First-principles data

We ran PBEsol+DMFT on Co$_{5}$Al (P$\bar{6}$2m) and found that its electronic heat capacity coefficient γ is 63.18 mJ/(mol K²).

When Hf4FeIr3 (I4/mmm) is calculated with PBEsol+DMFT, the electronic heat capacity coefficient γ is 34.352 mJ/(mol K²).

When Al$_{2}$HfVN$_{4}$ (R3m) (cell parameters taken from Cr$_{2}$HfVN$_{4}$) is calculated with PBEsol+DMFT, the electronic heat capacity coefficient γ is 7.104 mJ/(mol K²).

When La$_{2}$NiCuSi$_{4}$ (Amm2) is calculated with PBEsol+DMFT, the electronic heat capacity coefficient γ is 5.056 mJ/(mol K²).

When the (101) surface of YFeB (P4/nmm) (12.7 Å film) is calculated with PBEsol+DMFT, the electronic heat capacity coefficient γ is 11.322 mJ/(mol K²).

We ran PBEsol+DMFT on Co$_{4}$Ni$_{4}$AsP$_{3}$ (I4mm) (external pressure of 5 GPa) and found that its electronic heat capacity coefficient γ is 9.14 mJ/(mol K²).

We ran PBEsol+DMFT on Rh$_{6}$FeCuGa$_{8}$ (I4/mmm) and found that its electronic heat capacity coefficient γ is 32.88 mJ/(mol K²).

We ran PBEsol+DMFT on Ti$_{2}$Si (P$\bar{6}$2m) and found that its electronic heat capacity coefficient γ is 3.972 mJ/(mol K²).

When a (100) thin film of NiHfAs$_{2}$ (approximately 10 Å thick, indexed in the ordered unit cell, with P on the outermost As sites) is calculated with PBEsol+DMFT, the electronic heat capacity coefficient γ is 6.244 mJ/(mol K²).

When ordered Hf$_{0.125}$Ti$_{0.125}$Zr$_{0.75}$ (Cmmm) is calculated with PBEsol+DMFT, the electronic heat capacity coefficient γ is 3.730 mJ/(mol K²).

When Zr$_{2}$Ni$_{2}$GeSb(110) surface (I$\bar{4}$2d) (8.4-Å-thick slab) is calculated with PBEsol+DMFT, the electronic heat capacity coefficient γ is 10.194 mJ/(mol K²).

When BaCuO$_{2}$ (Cmmm) is calculated with PBEsol+DMFT, the electronic heat capacity coefficient γ is 1.992 mJ/(mol K²).

We ran PBEsol+DMFT on Ti$_{4}$AsSiN$_{2}$ (P$\bar{6}$m2) (cell parameters taken from Ti$_{4}$AuSiN$_{2}$) and found that its electronic heat capacity coefficient γ is 12.040 mJ/(mol K²).

Measurements on unstrained NbSe2 (P63/mmc) find a Sommerfeld coefficient of 20.49 mJ/(mol K²). We ran PBEsol+DMFT on 2H-NbSe$_{2}$ (P6$_{3}$/mmc) ((0001) biaxial strain, ε = +1.5%) and found that its electronic heat capacity coefficient γ is 9.087 mJ/(mol K²).

When Co$_{3}$CuSe$_{4}$S$_{4}$ (C2/m) is calculated with PBEsol+DMFT, the electronic heat capacity coefficient γ is 10.58 mJ/(mol K²).

We ran PBEsol+DMFT on CoPtAl$_{2}$ (P2$_{1}$) (uniaxially strained by +1.5% along [100], zero transverse strain) and found that its electronic heat capacity coefficient γ is 12.644 mJ/(mol K²).

We ran PBEsol+DMFT on W$_{3}$VS$_{8}$ (P$\bar{6}$m2) (cell parameters taken from W$_{3}$VSe$_{8}$) and found that its electronic heat capacity coefficient γ is 15.71 mJ/(mol K²).

When MgNi$_{6}$Ga (P4/mmm) (cell parameters taken from MgPt$_{6}$Ga) is calculated with PBEsol+DMFT, the electronic heat capacity coefficient γ is 135.68 mJ/(mol K²).

We ran PBEsol+DMFT on IrCo$_{2}$RuSi$_{4}$ (Pmmm) (external pressure of 5 GPa) and found that its electronic heat capacity coefficient γ is 11.800 mJ/(mol K²).

When LaRuC$_{2}$ (Cmcm) is calculated with PBEsol+DMFT, the electronic heat capacity coefficient γ is 6.124 mJ/(mol K²).

We ran PBEsol+DMFT on TaNiPt (Amm2) (SL with (m, n) = (1, 1)) and found that its electronic heat capacity coefficient γ is 3.000 mJ/(mol K²).

When Cd$_{2}$WMoN$_{4}$ (P$\bar{6}$m2) is calculated with PBEsol+DMFT, the electronic heat capacity coefficient γ is 1.632 mJ/(mol K²).

When Cd$_{2}$Gd$_{2}$NiPtGe$_{4}$ (C222) is calculated with PBEsol+DMFT, the electronic heat capacity coefficient γ is 6.32 mJ/(mol K²).

When Hf$_{2}$Ti$_{2}$CN$_{3}$ (Pmmm) is calculated with PBEsol+DMFT, the electronic heat capacity coefficient γ is 7.304 mJ/(mol K²).